Simulation summary

La6AuTe5 (C2/m) was studied in r²SCAN+rVV10, where its bulk modulus K equals 58 GPa. TeS2O8 (C2/m) was studied in r²SCAN+rVV10, where its bulk modulus K equals 26 GPa. Hf4InGaN2 (Pmmn) was studied in r2SCAN, where its bulk modulus K equals 163 GPa. Within PET-MAD-S 1.6 (machine-learned potential), HfZrTiN2 (Cm) is found to have a bulk modulus K of 188 GPa.